- DyRhSn (#189): GGA-PBE D_calc 10.03 g cm⁻³, energy above the lowest-energy combination of other phases -97 meV per atom, density of states at the Fermi level 0.67 per eV per atom
- clausthalite (lead selenide), [001] axis strained uniaxially by +3%: GGA-PBEsol D_calc 8.181 g cm⁻³, mean nearest-neighbour (NN) spacing 3.041 angstrom, minimum distance from Pb to its nearest neighbors 3.041 angstrom, largest Pb–ligand distance in the first coordination shell 3.140 angstrom, mean lateral strain ε_lat -0.227 %; vs measured: unstrained PbSe (NaCl type, Fm-3m): density 8.274 g/cm³ (300 K)
- Zr3SnB (#221): r2SCAN+rVV10 D_calc 6.76 g cm⁻³, energy above the lowest-energy combination of other phases 118 meV per atom, cohesive energy per atom 6.11 eV per atom, density of states at the Fermi level 0.49 per eV per atom
- Sc3Co5Sb3 (Imm2): GGA-PBE D_calc 7.53 g cm⁻³, energy above the lowest-energy combination of other phases 37 meV per atom, cohesive energy per atom 4.62 eV per atom, density of states at the Fermi level 0.36 per eV per atom